DFT results

HSE06 + SOC run on AgC2O6Sc [#15], electrons in the conduction band finished: highest power factor over relaxation time (300 K) = 14 ×10¹⁰ W/(m K² s), highest power factor over relaxation time (600 K) = 34 ×10¹⁰ W/(m K² s), highest power factor over relaxation time (900 K) = 44 ×10¹⁰ W/(m K² s)
r2SCAN + SOC run on AgAs2In3S2 [#115], valence-band holes (remark: The undoped crystal's own electrons and holes change the coefficient by 10 μV/K or more up to 10¹⁸ per cm³ at 300 K, up to 10¹⁹ at 600 K and up to 10²⁰ at 900 K, and the second set's often at heavier doping and lower temperature too. Those values, of which some even have their sign reversed, hang on the gap, and on giving electrons and holes the same relaxation time. r2SCAN usually makes a gap too narrow) finished: highest power factor over relaxation time (300 K) = 9.3 ×10¹⁰ W/(m K² s), highest power factor over relaxation time (600 K) = 24 ×10¹⁰ W/(m K² s), highest power factor over relaxation time (900 K) = 40 ×10¹⁰ W/(m K² s)